| formula | space group | theory | remark | computed VBM–CBM gap [eV] |
|---|---|---|---|---|
| monoclinic GaBr | No. 12 | HSE06 | - | 1.2 |
| trigonal Pb5TaSb3O15 | No. 156 | TPSSh | - | 2.0 |
| orthorhombic KGdMnTe3 | No. 63 | HSE06 | - | 2.1 |
| cubic Na3N | No. 221 | HSE06 | - | 0.0 |
| cubic Nd3S4 | No. 220 | r²SCAN+rVV10 | 4f levels left out | 0.0 |
| tetragonal GaBAs2 | No. 115 | HSE06 | - | 1.1 |
| rhombohedral ScLiSSe | No. 160 | r²SCANh | - | 2.5 |
| monoclinic Ba3NF3 | No. 11 | HSE06 | - | 2.3 |
| Ag3LaZr2 | P4/mmm | HSE06 | - | 0.0 |
| monoclinic NbWCN | No. 6 | mTASK | - | 0.0 |
| triclinic La5Y11O24 | No. 1 | HSE06 | - | 5.1 |
| cubic Pb2GaNbO6 | No. 225 | r²SCAN | - | 3.2 |
| tetragonal Sc3CoNiZn | No. 139 | HISS | - | 0.0 |
| rhombohedral PrHBr2 | No. 160 | r²SCAN+rVV10 | 4f levels left out | 4.1 |
| rhombohedral Cs3Dy3PaS8 | No. 166 | HSE06 | 4f levels left out | 1.7 |
| orthorhombic LiSc2TaO6 | No. 31 | r²SCAN | - | 4.4 |